Calculated properties

DFT-r2SCAN predicts that K3Au5Tl (space group Imma) has a Fermi-level DOS projected onto Au 5d orbitals (per eV per Au atom) of 0.074, a Fermi-level DOS projected onto Tl 6s orbitals (per eV per Tl atom) of 0.061 and a Fermi-level DOS projected onto Tl 6p orbitals (per eV per Tl atom) of 0.44.

r²SCAN shifted to the HSE06 gap gives Ca2LaPaO6 (space group R3, #146) an ordinary refractive index at 589 nm of 1.94 and a refractive index n in the crystallographic c direction at λ = 589 nm of 1.92.

r²SCAN+rVV10 gives Sn-119 Mossbauer data on K2SrSnCl6 (space group R3, #146) an isomer shift at Sn nuclei (CaSnO3 or SnO2 standard) of 4.37 mm/s, a quadrupole splitting ΔEQ of Sn of -0.05 mm/s, a Sn-site Vzz of 0.59 ×10²¹ V/m² and an asymmetry parameter η of the Sn EFG tensor of 0.00.

r²SCAN+rVV10 predicts that Pnma LaScO3(001) on Imma MgB7(010) has an interfacial work of separation of 2.28 J/m2, a shortest interfacial contact distance of 1.44 Å and an interfacial dipole shift of -0.41 eV.

DFT (LDA) predicts that Mg5PdSn (space group P4/mmm, #123) has a mean density of states in a window of roughly ±0.2 eV centred on EF of 0.279 states/eV per atom.

r²SCAN+rVV10 gives Fr2Rb2CuO2 (space group C2/m) a magnitude of CQ(O) of 3.36 MHz and a highest O NQR frequency of 1.01 MHz.

DFT-r2SCAN predicts that the (100) surface of SrZnAsF (space group P4/nmm) (ending in SrZnAsF over SrZnAsF) has a surface energy per unit area of 0.8 J/m2.

DFT-r2SCAN predicts that HoPt3 (space group Pm-3m, #221) has a formation energy of -1.1 eV atom⁻¹.

r²SCAN+rVV10 and r²SCAN gives BaAg2SiSe2S2 (space group C2, #5) (remark: signs depend on the cell's orientation) a piezo coefficient d14 of -1.5 pC/N, a piezo coefficient d16 of 0.9 pC/N, a piezo coefficient d21 of 2.4 pC/N, a piezo coefficient d22 of 0.8 pC/N, a piezo coefficient d23 of -5.1 pC/N and a piezo coefficient d25 of -7.4 pC/N.

DFT-r2SCAN predicts that Mg5Pt6Au (space group Immm, #71) has an average Bader charge of Mg of 1.63 e, an average Bader charge of Pt of -1.28 e and an average Bader charge of Au of -0.44 e.

DFT-r2SCAN predicts that Ti3CoAl3Si2 (space group P-62m, #189) has a small-sphere absorption in water over the 400–700 nm range of 12 μm²/μm³ and a small-sphere absorption in water over the 700–1350 nm range of 4.2 μm²/μm³.

DFT-HSE06 predicts that inverse perovskite Sc3InN has a calculated band-gap energy of 0.0 eV.

DFT-r2SCAN predicts that Y2MgIr4Ge3 (space group P-4m2) has an ε″ (interband, 3 eV) of 13 and an ε″ (interband, 5 eV) of 6.8.

HSE06 with spin–orbit coupling gives Sn3TeSeS (space group P2_1/m, #11) an intrinsic thermopower along the third most conductive direction at 300 K of -852 uV/K, an intrinsic thermopower along the third most conductive direction at 600 K of -455 uV/K and an intrinsic thermopower along the third most conductive direction at 900 K of -339 uV/K.

DFT (LDA) predicts that tantalum diphosphide (TaP2) (space group P6/mmm, #191) has a mean density of states in a window of roughly ±0.2 eV centred on EF of 0.623 states/eV per atom and an avg. Fermi velocity vF of 6.580 10⁵ m/s.

DD-RSH-CAM gives a Cl_F center in lithium tetrafluoroaurate (LiAuF4) (space group C2/c, #15) (8f site, fractional coordinates 0.13, 0.34, 0.18) a (0/+) donor level above the valence band of 2.50 eV and a (0/+) donor level below the conduction band of 5.53 eV.

r²SCAN+rVV10 gives P4mm PbTiO3(100) on F-43m TiCoSb(110) an interfacial work of separation of 1.69 J/m2, a shortest interfacial contact distance of 1.93 Å and an interfacial dipole shift of -0.55 eV.

DFT-r2SCAN gives YZnAsO (space group P4/nmm, #129) a lowest q = 0 optical phonon frequency ν_opt (minus sign if imaginary) of 52.25 cm⁻¹, an average lattice thermal conductivity at 300 K of 5.437 W/m-K, a κL perpendicular to c at 300 K of 6.640 W/m-K and a κl,avg (300 K, no isotope scattering) of 5.469 W/m-K.

DFT-HSE06 gives a Hf_Mg center in periclase (magnesium oxide) a zero-phonon line (ZPL) for hole capture at q = +1 of 5.57 eV, a Franck–Condon shift for hole capture at charge +1 of 1.20 eV, a mean energy of the phonons coupled to hole capture by a centre of charge +1 of 81 meV, a lower-bound estimate of the Huang–Rhys parameter S for hole trapping in charge state +1 of 14.9, a crossing-point barrier for nonradiative multiphonon hole capture by the center in charge state +1 of 3.96 eV and a free-to-bound emission peak (radiative hole capture, initial q = +1) of 4.36 eV.

OFR2 gives a neutral Va_O center in Sc3AuO (space group I4/mcm, #140) (calculated in a cell of 30 atoms) a mean density of states in a window of roughly ±0.4 eV centred on EF of 0.469 states/eV per atom.

DFT-r2SCAN gives CaPtTeO6 (space group P-31c, #163) an E_hull of 0.0 meV/atom, a cohesive energy per atom of 4.58 eV atom⁻¹, a density ρ of 6.48 g cm⁻³ and an E_form (SOC) of -1.573 eV atom⁻¹.

DFT-r2SCAN gives Hf2V (space group I4/mcm, #140) a largest local moment of 1.92 Bohr magnetons, a saturation magnetic polarisation Js of 0.00 T, a magnitude of the spin polarisation of the Fermi-level density of states of 0.00 % and a lowest energy among non-FM spin configurations, referenced to FM of -57.8 meV per magnetic atom.

DFT-HSE06 gives Na2Cu2(P2O7)F2 (space group C2/c, #15) an ε_inf of 2.57, an index of refraction (n) of 1.60, an optical birefringence of 0.041, a sub-bandgap reflectance of 0.054 and an electronic polarisability of 14.3 Å³ per formula unit.

r²SCAN+rVV10 shifted to the HSE06 gap predicts that MgTe (space group I4/m) has a long-wavelength refractive index of 2.13, an ε_inf of 4.55, an index of refraction n for 589 nm light of 2.26, a birefringence Δn at long wavelengths of 0.000, a Δn at 589 nm of 0.001 and an Abbe coefficient of 12.